Simulation summary

With DFT-r2SCAN, we obtain for ZrWAl (R-3m) a conventional cell volume (hexagonal axes) of 984.4 Å³ and a number of atoms in the cell of 54.
Calculations on Sb2Se2Te (Cm) with HSE06+D3 yield a conventional cell volume (Z = 2) of 286.3 Å³ and a volume per atom of 28.63 Å³.
With DFT-PBE, we obtain for ScBa2TaO6 (Pmm2) a conventional cell volume of 143.8 Å³ and a number of atoms in the cell of 10.
With DFT-PBEsol, we obtain for Pd4Ga3Ge (R3) a conventional cell volume (hexagonal axes, Z = 3) of 352.3 Å³.
With vdW-DF-cx, we obtain for ZrRh2Au (P4/mmm) a conventional cell volume of 62.98 Å³ and a number of atoms in the cell of 4.
Calculations on TlIn2P3 (I-4m2) with DFT (LDA) yield a conventional cell volume (12 atoms) of 301.3 Å³ and a volume per atom of 25.11 Å³.
Calculations on Al2CO (P-6m2) with SevenNet-0 (machine-learned potential) yield a conventional cell volume (Z = 1) of 42.73 Å³.
Calculations on Pt4PdNi (Cmmm) with DFT-PBEsol yield a conventional cell volume (Z = 2) of 173.6 Å³.
Calculations on MgVGaO4 (Imma) with DFT-PBEsol yield a conventional cell volume (Z = 4) of 285.7 Å³ and a volume per atom of 10.20 Å³.
Calculations on InAl7P2As6 (Pm) with GFN1-xTB (tight binding) yield a conventional cell volume of 352.9 Å³ and a number of formula units Z of 1.
Calculations on Ga4PBiSb2 (Pmm2) with DFT-HSE06 yield a conventional cell volume (8 atoms) of 217.7 Å³ and a volume per atom of 27.22 Å³.
With r²SCAN+U, we obtain for Cu2Be7O9 (P-4b2) a conventional cell volume (Z = 4) of 534.2 Å³ and a volume per atom of 7.420 Å³.
With DFT (LDA), we obtain for Ti3Fe2Pt (P4/mmm) a conventional cell volume of 77.83 Å³ and a number of atoms in the cell of 6.
With DFT-r2SCAN, we obtain for Mg4RhAu3 (Im-3m) a conventional cell volume (16 atoms) of 265.9 Å³.
With MS1, we obtain for B2AsP (P-4m2) a conventional cell volume of 50.68 Å³, a number of atoms in the cell of 4 and a volume per atom of 12.67 Å³.
With DFT-r2SCAN, we obtain for Er4GeS2 (Cmcm) a conventional cell volume of 635.3 Å³ and a number of atoms in the cell of 28.